First-principles data

Task: estimate the r²SCAN+rVV10 result for CuOsCl₆ (C2/m) (calculated at 300 K).
Answer: median heat-carrier speed in the least thermally conductive direction 1.1 km s⁻¹ and median τph (heat carriers, lowest-κ direction) 11 ps

Task: estimate the r2SCAN result for Ba₂AgAu₆Ga (R3̄m).
Answer: Ba 5p PDOS per atom integrated over occupied states 6.0, mean energy of the filled barium 5p states measured from the Fermi level -14.43 eV, Ag 4d PDOS per atom integrated over occupied states 9.8, mean energy of the filled silver 4d states measured from the Fermi level -4.86 eV, Au 5d PDOS per atom integrated over occupied states 9.8 and mean energy of the filled gold 5d states measured from the Fermi level -4.57 eV

Q: What does PET-OMat-S (machine-learned potential) give for OsPdP (F4̄3m) (in the OsPdAs lattice)?
A: The lowest optical-branch frequency at the BZ center (negative for an imaginary mode) is 162.4 cm-1.

Q: What does r2SCAN give for Ti₃RhIr₂ (Cmmm)?
A: The Ti 3d PDOS per atom integrated over occupied states is 2.8, the mean energy of the filled titanium 3d states measured from the Fermi level is -2.77 eV, the Rh 4d PDOS per atom integrated over occupied states is 8.3, the mean energy of the filled rhodium 4d states measured from the Fermi level is -3.37 eV, the Ir 5d PDOS per atom integrated over occupied states is 8.0 and the mean energy of the filled iridium 5d states measured from the Fermi level is -3.70 eV.

Q: What does r2SCAN give for LaAg₂ZnF₈ (P1̄)?
A: The magnetic moment at the Ag site is 0.31 Bohr magnetons.

Q: What does r2SCAN give for ordered inverse spinel zinc orthostannate (P4₁22) (remark: signs depend on the cell's orientation)?
A: The piezoelectric tensor component e14 is 0.06 C/m2.

Task: estimate the r2SCAN result for Ti4Zn2O (C2/m).
Answer: computed band gap 0.00 eV

Task: estimate the HSE06 result for antisite Ba on the Zr sublattice in barium zirconate (BaZrO₃) (R3̄c).
Answer: (+4/+3) level relative to the valence band maximum 0.46 eV, (+4/+3) level's depth below the conduction band minimum 4.24 eV, (0/−2) level relative to the valence band maximum 1.47 eV and (0/−2) level's depth below the conduction band minimum 3.23 eV

Task: estimate the HSE06 result for the Ga–vacancy complex (Ga_Ti–V_O) in rutile titanium dioxide (remark: sensitive to the host's soft mode).
Answer: (+2/+1) level relative to the valence band maximum 0.33 eV, (+2/+1) level's depth below the conduction band minimum 3.05 eV, (+1/0) level relative to the valence band maximum 3.13 eV and (+1/0) level's depth below the conduction band minimum 0.26 eV

Q: What does r2SCAN give for Y₂VMoSi₂C (Cm)?
A: The bare plasma frequency ωpl is 2.49 eV, the root mean square (RMS) electron velocity on the Fermi surface is 3.08 ×10⁵ m/s, the resistivity–mean free path product (ρλ) is 26.6 ×10⁻¹⁶ Ω m², the ωp,min is 2.23 eV, the largest principal plasma frequency is 2.63 eV and the resistivity × MFP along the best axis is 24.5 ×10⁻¹⁶ Ω m².

Task: estimate the r2SCAN result for double perovskite Ba₂EuSbO₆.
Answer: me* 4.80 m0

Task: estimate the r²SCAN+U+rVV10 result for Ga2TiF6 (P-3m1).
Answer: strain ε of the layer when freed from the bulk 0.7 %, bulk interlayer spacing 5.97 Å and distance of closest approach between atoms of different layers 3.27 Å